Computed values

Compound; Symmetry; Functional; Volume [Å³/atom]
tetragonal Pd₆MgSb; P4/mmm; r2SCAN meta-GGA; 15.7
SnPbGe4S2Te4; Cm; r2SCAN meta-GGA; 27.7